Computed values

Calculations on inverse Heusler Mn2CoSi with PET-OMat-S (machine-learned potential) yield a volume of the unit cell of 178.4 Å³ and a number of formula units Z of 4.